Calculated properties

Task: estimate the r2SCAN+rVV10 result for K$_{2}$Se$_{4}$SiZn (Fddd, #70).
Answer: Bader volume averaged over K sites 22.7 Å³, Bader volume averaged over Zn sites 14.8 Å³, Bader volume averaged over Si sites 8.1 Å³ and Bader volume averaged over Se sites 39.2 Å³

Task: estimate the PBE0 result for F on O's site next to interstitial H in monoclinic HfO2 (P21/c).
Answer: pairing energy for (F$_{O}$–H$_{i}$)$^{2+}$ formed from F$_{O}^{+}$ + H$_{i}^{+}$ (> 0 is attractive) -0.14 eV, pairing energy for (F$_{O}$–H$_{i}$)$^{0}$ formed from F$_{O}^{+}$ + H$_{i}^{-}$ (> 0 is attractive) 0.44 eV and pairing energy for (F$_{O}$–H$_{i}$)$^{2-}$ formed from F$_{O}^{-}$ + H$_{i}^{-}$ (> 0 is attractive) 0.58 eV

Q: What does r2SCAN+rVV10 give for S$_{70}$As$_{23}$In$_{7}$ glass (remark: a learned potential made the glass; this method failed its lab check; its conductivities tend to be low)?
A: The vibrational thermal conductivity at 600 K in the Allen–Feldman model is 0.182 W/mK.

Q: What does HSE06 hybrid DFT give for wurtz-kesterite GeLi$_{2}$Se$_{4}$Zn?
A: The calculated bandgap energy is 2.87 eV.
In experiments on it, the band gap is 2.5 eV (monoclinic, approximate value).

Task: estimate the r2SCAN meta-GGA result for rhombohedral B4C (R-3m) (at 300 K).
Answer: frequency at which the normalised accumulated lattice thermal conductivity reaches 50% 176 cm-1 and frequency at which the normalised accumulated lattice thermal conductivity reaches 90% 352 cm-1

Q: What does r2SCAN+rVV10 give for PbInAlCl6 (P312)?
A: The calculated bandgap energy is 3.43 eV.

Q: What does r2SCAN meta-GGA give for Si5C4Ge (I-4)?
A: The lowest zone-centre optic mode frequency (negative when imaginary) is 233.7 cm-1, the orientation-averaged phonon thermal conductivity at room temperature is 100.8 W/mK, the phonon thermal conductivity perpendicular to the c-axis at room temperature is 100.1 W/mK, the c-axis lattice thermal conductivity at room temperature is 102.1 W/mK and the isotropic average of the lattice thermal conductivity tensor at room temperature in the absence of isotopic disorder is 115.3 W/mK.

Task: estimate the r2SCAN+rVV10 result for Li2C2O4·8H2O (P-1).
Answer: modulus of elasticity in shear 16 GPa and elastic modulus 40 GPa

Q: What does r2SCAN+rVV10 with HSE06 band edges give for Ho on Sb's site in GeSb4S7 (P21/m) (site 2e at 0.85 0.25 0.45, in the growth that favours it most) (remark: further charges may be stable)?
A: The E$_{form}$ (E$_{F}$ at midgap) is 0.40 eV.

Q: What does r2SCAN meta-GGA give for zinc-blende GaAs (F-43m)?
A: The net magnetic moment μ is 0.00 μB per atom.

Q: What does DFT-LDA give for C$_{6}$H$_{3}$Br$_{3}$ (C2/c, #15) (remark: doubtful)?
A: The electron band mass is 1.13 m0.

Task: estimate the r2SCAN meta-GGA result for a randomly substituted solid solution of In$_{2}$O$_{2.938}$Se$_{0.062}$ (Ia$\bar{3}$, #206).
Answer: heat of formation -1.80 eV atom⁻¹

Task: estimate the r2SCAN+SOC result for TiV$_{2}$ (I4/mmm, #139).
Answer: electronic density of states near the Fermi level (within about 0.2 eV) 1.410 states/eV per atom, mean Fermi speed 2.877 10⁵ m/s, isotropically averaged Drude plasma energy 5.073 eV, in-plane Drude plasma frequency 5.458 eV, bare c-axis plasma frequency ω$_{p}$,c 4.197 eV and direction-averaged ρλ 6.435 10⁻¹⁶ Ω m²

Q: What does r2SCAN meta-GGA give for an AgFSrTe(101) slab (P4/nmm, #129) (Te termination above AgF)?
A: The energy of occupied surface states above the valence band maximum is 0.87 eV and the directionally averaged tensile surface stress is 0.1 N/m.

Q: What does GGA-PBEsol give for CuCrTe2 (R-3m) (at 6 GPa)?
A: The net magnetic moment μ is 0.58 μB per atom.

Q: What does r2SCAN meta-GGA give for Mg2Lu2Pt3 (R-3m)?
A: The heat of formation is -1.07 eV atom⁻¹.